First-principles data

Compound & Symmetry & Method & Result \\
\hline
cubic La$_{3}$GeI$_{3}$ & I4$_{1}$32, no. 214 & r2SCAN+rVV10 & unit cell volume (56 atoms) 2024 Å³; volume per atom 36.14 Å³ \\
orthorhombic PuRbF$_{4}$ & Pnma, no. 62 & r2SCAN & conventional cell volume (Z = 4) 389.5 Å³; volume per atom 16.23 Å³ \\
LiAgAl2S4 & I-42m & PET-OMat-S (machine-learned potential) & volume of the conventional unit cell (Z = 2) 330.8 Å³ \\
TaPd8Al2 & Immm & r2SCAN & volume of the conventional unit cell (Z = 2) 333.1 Å³ \\
Rb4NiO5 & P-1 & r2SCAN+U & unit cell volume (20 atoms) 419.2 Å³ \\
monoclinic C$_{9}$H$_{3}$Cl$_{3}$N$_{4}$O$_{5}$ & P2$_{1}$, no. 4 & r2SCAN+rVV10 & unit cell volume 611.5 Å³; number of atoms in the cell 48 \\
MnFe2Ni3 & C2/m & MEAM (force field) & unit-cell volume (Z = 2) 138.3 Å³ \\
La2Ti2O7 & Cmc21 & PET-OMat-S (machine-learned potential) & cell volume 573.3 Å³; number of formula units Z 4; volume per atom 13.03 Å³ \\
Na2MgSc2Te5 & P3m1 & r2SCAN+rVV10 & conventional cell volume 293.7 Å³; number of formula units Z 1 \\
monoclinic SnMgCSe & C2, no. 5 & r2SCAN & volume of the unit cell 333.3 Å³; number of atoms in the cell 16; volume per atom 20.83 Å³ \\
rhombohedral CaTl$_{3}$K$_{3}$I$_{8}$ & R$\bar{3}$m, no. 166 & r2SCAN+rVV10 & unit cell volume (hexagonal axes) 2012 Å³; number of atoms in the cell 45 \\
triclinic SrB$_{8}$O$_{7}$N$_{4}$ & P1, no. 1 & r2SCAN & volume of the conventional unit cell 211.8 Å³; number of formula units Z 1 \\